DFT results

Crystal  Space group  Method  Result
CrAlGa2S6  C2/c, monoclinic  r2SCAN meta-GGA  magnitude of e²qQ/h at the Al site 4.75 MHz; highest nuclear quadrupole resonance frequency of aluminum 1.43 MHz; Cr-site V_zz 0.93 ×10²¹ V/m²; η_Q(Cr) 0.07; magnitude of e²qQ/h at the Cr site 3.38 MHz; highest nuclear quadrupole resonance frequency of chromium 1.69 MHz
Rb2ThMo3O12  C2/c  r2SCAN meta-GGA  magnitude of e²qQ/h at the Th site 1209 MHz; highest nuclear quadrupole resonance frequency of thorium 322 MHz
SnPt2MgBa  I-4m2, tetragonal  r2SCAN meta-GGA  magnitude of e²qQ/h at the Mg site 3.34 MHz; highest nuclear quadrupole resonance frequency of magnesium 1.00 MHz; Sn-site V_zz -3.39 ×10²¹ V/m²; η_Q(Sn) 0.00
HfNiON  P21/m, monoclinic  r2SCAN meta-GGA  magnitude of e²qQ/h at the Hf site 685 MHz; highest nuclear quadrupole resonance frequency of hafnium 144 MHz; O-site V_zz 4.72 ×10²¹ V/m²; η_Q(O) 0.21; magnitude of e²qQ/h at the O site 2.92 MHz; highest nuclear quadrupole resonance frequency of oxygen 0.869 MHz
Ga3NiBa  Cmcm, orthorhombic  r2SCAN meta-GGA  magnitude of e²qQ/h at the Ni site 1.60 MHz; highest nuclear quadrupole resonance frequency of nickel 0.846 MHz
CoYb2BaO5  Pnma, orthorhombic  r2SCAN+U  magnitude of e²qQ/h at the Co site 86.6 MHz; highest nuclear quadrupole resonance frequency of cobalt 17.6 MHz
NaBi2SbO6  R3  r2SCAN meta-GGA  magnitude of e²qQ/h at the Sb site 25.4 MHz; highest nuclear quadrupole resonance frequency of antimony 7.61 MHz
VMoNi2  P4/mmm  r2SCAN meta-GGA  magnitude of e²qQ/h at the Mo site 0.514 MHz; highest nuclear quadrupole resonance frequency of molybdenum 0.154 MHz; Ni-site V_zz -0.43 ×10²¹ V/m²; η_Q(Ni) 0.14; magnitude of e²qQ/h at the Ni site 1.69 MHz; highest nuclear quadrupole resonance frequency of nickel 0.847 MHz
PuInMnCl6  P-31c, trigonal  r2SCAN+U  magnitude of e²qQ/h at the In site 16.6 MHz; highest nuclear quadrupole resonance frequency of indium 2.75 MHz; Cl-site V_zz -5.47 ×10²¹ V/m²; η_Q(Cl) 0.36; magnitude of e²qQ/h at the Cl site 10.8 MHz; highest nuclear quadrupole resonance frequency of chlorine 5.52 MHz
schafarzikite-type zinc antimonite  -  r2SCAN meta-GGA  magnitude of e²qQ/h at the Sb site 501 MHz; highest nuclear quadrupole resonance frequency of antimony 150 MHz
MoBi6O12  R-3, rhombohedral  r2SCAN meta-GGA  magnitude of e²qQ/h at the Mo site 0.308 MHz; highest nuclear quadrupole resonance frequency of molybdenum 0.092 MHz
Fe3TiHf2  P4/mmm, tetragonal  r2SCAN meta-GGA  magnitude of e²qQ/h at the Ti site 0.438 MHz; highest nuclear quadrupole resonance frequency of titanium 0.094 MHz